DFT results

* HgBeTe2 (Pna21): r2SCAN+rVV10 and r2SCAN highest longitudinal piezoelectric constant e 0.09 C/m2, maximum d$_{33}$ over all directions 1.8 pC/N, maximum piezoelectric strain constant in shear 4.4 pC/N, abs(d$_h$) 0.8 pC/N, longitudinal g$_{max}$ 14.7 mV m/N, highest electromechanical coupling constant K² (thickness mode) 0.1 %
* ZrO$_2$ (No. 29), Ti$_\text{i}$ center, at the defect's most favorable μ limit: r2SCAN with HSE06 band edges (remark: further charges may be stable) formation energy (charge +4, Fermi level at VBM) -10.39 eV, formation energy (charge +3, Fermi level at VBM) -7.60 eV, formation energy (charge +2, Fermi level at VBM) -4.34 eV, formation energy (charge 0, Fermi level at VBM) 3.74 eV
* Bi$_2$Te$_2$O$_7$ (No. 12), hole-type charge carriers: HSE06 with spin–orbit coupling peak relaxation-time-normalized power factor at 300 K 14 ×10¹⁰ W/(m K² s), peak relaxation-time-normalized power factor at 600 K 24 ×10¹⁰ W/(m K² s), peak relaxation-time-normalized power factor at 900 K 30 ×10¹⁰ W/(m K² s)
* AlAgGeSe$_4$ (No. 82), hole-type charge carriers: r2SCAN with spin–orbit coupling Seebeck coefficient S at T = 900 K and doping concentration 1e+18 cm⁻³ 805 uV/K, Seebeck coefficient S at T = 900 K and doping concentration 1e+19 cm⁻³ 607 uV/K, Seebeck coefficient S at T = 900 K and doping concentration 1e+20 cm⁻³ 409 uV/K, Seebeck coefficient S at T = 900 K and doping concentration 1e+21 cm⁻³ 210 uV/K
* Ta$_2$ZnN$_4$ (No. 227): HSE06 with spin–orbit coupling S (undoped, 600 K) -453 uV/K, S (undoped, 900 K) -320 uV/K
* BeIr2Se4 (Fd-3m): HSE06 hybrid DFT calculated band-gap energy 1.38 eV
* Al$_5$Au$_2$Ca (No. 71): r2SCAN meta-GGA calculated band-gap energy 0.00 eV
* Cu$_3$Pt (No. 221), interchange of one Cu atom and one Pt atom, charge: 0: r2SCAN meta-GGA defect formation energy E$_{form}$ of a closely spaced antisite pair 0.54 eV
* C18H17NO3S (P-1): r2SCAN+rVV10 effective hole mass 20° away from the [11$\bar{1}$] direction 3.8 m0, effective hole mass 24° away from the [111] direction 7.9 m0, effective hole mass 9° away from the [1$\bar{1}$0] direction 30 m0
* Cu$_2$YKB$_2$S$_6$ (No. 147): HSE06 hybrid DFT magnetic moment per atom 0.00 μB per atom
* RbBa2TaO5 (Immm), -0.8% biaxial strain in the (010) plane: GGA-PBEsol lowest optical phonon frequency at Γ (imaginary shown as negative) 53.18 cm-1, mean clamped-ion dielectric constant 4.228, orientationally averaged refractive index in the long-wavelength limit 2.056
* Heusler InAu$_2$Y (No. 225): HISS lowest optical phonon frequency at Γ (imaginary shown as negative) 66.26 cm-1
* amorphous Fe$_{74}$Ga$_5$P$_{21}$ (at.%): r2SCAN meta-GGA (remark: a learned potential made the glass) c$_v$ (harmonic, 100 K) 0.251 kJ/(kg K), c$_v$ (harmonic, 150 K) 0.343 kJ/(kg K), c$_v$ (harmonic, 200 K) 0.393 kJ/(kg K), c$_v$ (harmonic, 250 K) 0.422 kJ/(kg K), c$_v$ (harmonic, 300 K) 0.440 kJ/(kg K), c$_v$ (harmonic, 400 K) 0.459 kJ/(kg K)
* chalcopyrite SnCdP$_2$ (No. 122): r2SCAN meta-GGA magnetic moment per atom 0.00 μB per atom
* ordered In$_{0.2}$Ga$_{0.8}$N (No. 119): GGA-PBEsol (remark: doubtful) mean clamped-ion dielectric constant 6.758, orientationally averaged refractive index in the long-wavelength limit 2.599
* IrTi$_4$S$_8$ (No. 12): r2SCAN meta-GGA interband ε$_2$ at 3 eV 8.9, interband ε$_2$ at 5 eV 8.7
* Ti4CON2 (P2/m): r2SCAN meta-GGA interband ε$_2$ at 3 eV 5.6, interband ε$_2$ at 5 eV 7.3
* L10-ordered AuFe: r2SCAN meta-GGA formation energy per atom 0.10 eV atom⁻¹
* In$_3$Rh$_7$ (No. 2), V$_\text{Rh}^{0}$ center (site 4 of 4), In-rich limit, 30-atom supercell: PET-OMAD-S (machine-learned potential) formation enthalpy 0.97 eV
* HgAg$_2$SiSSe$_3$ (No. 8): HSE06 hybrid DFT calculated minimum direct band gap 1.243 eV, median optical transition energy 5.642 eV
* BiInS3 (P21/m), interstitial S, in the growth that favours it most: r2SCAN+rVV10 with HSE06 band edges (remark: further charges may be stable) formation energy (charge +1, Fermi level at VBM) 0.40 eV, formation energy (charge 0, Fermi level at VBM) 0.99 eV, formation energy (charge -2, Fermi level at VBM) 3.83 eV
* PtRhGe (No. 216): r2SCAN meta-GGA (remark: without LO-TO splitting) highest-frequency Γ mode without LO–TO splitting 242 cm-1
* ZrO$_2$ covered by largely disordered Lu$_3$Nb: r2SCAN with HSE06 band edges (remark: a learned potential made the glass; doubtful) hole Schottky barrier 4.371 eV
* Fe$_2$SrTlBr$_8$ (No. 1): r2SCAN+U+rVV10 shifted to the HSE06 gap calculated absorption threshold measured from the band-gap energy 0.75 eV, absorption threshold for vertical transitions at α = 10 μm⁻¹ 3.24 eV, direct absorption coefficient at 589 nm 0.00 per μm, ideal PCE at 0.5 μm absorber thickness (direct transitions only) 10.2 %